Computed values

At the r2SCAN level, Ge1 Hf1 Se1 [P4/nmm] shows a unit cell volume of 112.9 Å³ and a number of atoms in the cell of 6. At the PBE0 level, Ba1 Gd2 O5 Zn1 [Pnma] shows a unit cell volume (Z = 4) of 515.2 Å³. According to r2SCAN+rVV10, SrRu2GeAs [I4mm] has a unit cell volume of 189.2 Å³ and a number of atoms in the cell of 10. According to HISS, T′-La2CuO4 [I4/mmm] has a unit cell volume of 199.1 Å³ and a number of atoms in the cell of 14. At the r2SCAN level, Mo1 W1 [Cmmm] shows a unit cell volume (4 atoms) of 63.12 Å³ and a volume per atom of 15.78 Å³. According to r2SCAN, C1 Hf4 N1 [Cmmm] has a unit cell volume (12 atoms) of 188.7 Å³. According to r2SCAN+rVV10, ZnGe5As2 [P-4m2] has a unit cell volume of 179.8 Å³ and a number of formula units Z of 1. At the WC level, NbO2 [C2/m] shows a unit cell volume (24 atoms) of 321.9 Å³. At the r2SCAN+rVV10 level, I6 Sc1 Y1 [C2] shows a unit cell volume of 646.6 Å³ and a number of atoms in the cell of 16. At the optB88-vdW level, L12 NbRu3 shows a unit cell volume (4 atoms) of 59.27 Å³. According to r2SCAN+rVV10, Cd1 Te3 [I4/mcm] has a unit cell volume of 499.8 Å³ and a number of atoms in the cell of 16. At the r2SCAN+U level, cubic spinel cadmium orthogermanate shows a unit cell volume (Z = 8) of 701.1 Å³. At the HSE06+D3 level, BiSbSe3 [Cm] shows a unit cell volume (30 atoms) of 865.1 Å³ and a volume per atom of 28.84 Å³. At the HISS level, Ca2 Cl1 Cs2 F3 H2 [Fmmm] shows a unit cell volume (40 atoms) of 846.7 Å³. At the MS-B86bl level, tantalum metal [Im-3m] shows a unit cell volume of 35.55 Å³, a number of atoms in the cell of 2 and a volume per atom of 17.77 Å³. At the PET-MAD-S 1.6 (machine-learned potential) level, Cl3 In1 Tl2 [Cmmm] shows a unit cell volume (12 atoms) of 337.1 Å³. At the r2SCAN level, Hf2 Ni9 Ti1 [R-3m] shows a unit cell volume (hexagonal axes, 36 atoms) of 438.8 Å³. At the r2SCAN+D3 level, orthorhombic antimony(III) selenide [Pnma] shows a unit cell volume (20 atoms) of 554.6 Å³. At the LDA level, K4 Se4 Ti1 [P-43m] shows a unit cell volume (Z = 1) of 270.1 Å³. According to SevenNet-0 (machine-learned potential), Mg2 Pb1 Se1 Te2 [P3m1] has a unit cell volume of 211.0 Å³ and a number of formula units Z of 1. According to r2SCAN, Ca4CoO6 [R-3c] has a unit cell volume (hexagonal axes) of 793.3 Å³, a number of atoms in the cell of 66 and a volume per atom of 12.02 Å³. According to PBEsol, Mg1 O6 Sc2 Sn1 [Imm2] has a unit cell volume of 237.9 Å³ and a number of formula units Z of 2. According to B3LYP, Cd4P2I3 [Pbca] has a unit cell volume of 2277 Å³ and a number of formula units Z of 8. According to r2SCAN, Cu4 Hf3 O8 [R-3m] has a unit cell volume (hexagonal axes, Z = 3) of 626.0 Å³.